{"formula": "Zr3Ag2PdAl3", "sg": "P-62m", "xc": "BLYP", "unit-cell volume (Z = 1) [Å³]": 174.0, "volume per atom [Å³]": 19.34}